Q: What does DFT-HSE06 give for cesium lutetium hydride (Cs₃LuH₆) (P2₁/c)?
A: The cell volume V is 958.4 Å³ and the number of formula units Z is 4.

Q: What does DFT-HSE06 give for NaC (Immm)?
A: The volume of the conventional unit cell (8 atoms) is 141.8 Å³.

Task: estimate the DFT-PBEsol result for Zn₅S₄Te (I-4m2).
Answer: conventional cell volume 416.5 Å³ and number of formula units Z 2

Task: estimate the DFT-r2SCAN result for cesium rubidium yttrium fluoride (Cs₂RbYF₆) (Fm-3m).
Answer: unit-cell volume 899.2 Å³ and number of atoms in the cell 40

Task: estimate the DFT (LDA) result for indium gallium arsenide (In₂GaAs₃) (Imm2).
Answer: unit-cell volume (Z = 2) 307.0 Å³

Q: What does DFT-PBE give for intermetallic NaPt (P-6m2)?
A: The cell volume V (2 atoms) is 34.20 Å³.

Task: estimate the rigid-ion Morse (force field) result for zinc zirconium titanium oxide (Zn₂ZrTi₃O₁₀) (Cm).
Answer: cell volume 386.9 Å³, number of formula units Z 2 and volume per atom 12.09 Å³

Task: estimate the r²SCAN+U result for lithium cobalt manganese oxide (Li₃CoMnO₅) (C2/m).
Answer: unit cell volume 324.4 Å³ and number of formula units Z 4